DFT results

crystal & space group & theory & remark & result \\
\hline
orthorhombic HfZrAuN & Cmcm, #63 & DFT-r2SCAN & - & ΔH$_f$ -1.29 eV atom⁻¹ \\
monoclinic Ta$_4$MoVC$_6$ & C2/m, #12 & SG4 & - & DOS near E$_F$ (about ±0.4 eV) 0.431 states/eV per atom \\
Ir (110) [Fm$\bar{3}$m]/P (010) [Cmce] & - & r²SCAN+rVV10 & - & smallest cross-interface atomic separation 2.20 Å; interface dipole 0.79 eV \\
tetragonal CsK$_2$OCl & P4/mbm, #127 & SevenNet-l3i5 (machine-learned potential) & without LO-TO splitting & highest phonon wavenumber at q = 0 (without LO–TO splitting) 277 cm^-1 \\